Computed values

Ir3Te8 [P2/m] was studied in vdW-DF-cx, where its formation energy from the elements equals -0.2 eV per atom.
Within GGA-PBEsol, YTi$_2$AlC [No. 123] is found to have a formation energy from the elements of -0.4 eV per atom.
Within r²SCAN+rVV10, C10H17Br2N3 [P21] is found to have a formation energy from the elements of -0.2 eV per atom.
Within SevenNet-0 (machine-learned potential), cesium hexafluorobromate [No. 166] is found to have a formation energy from the elements of -1.5 eV per atom.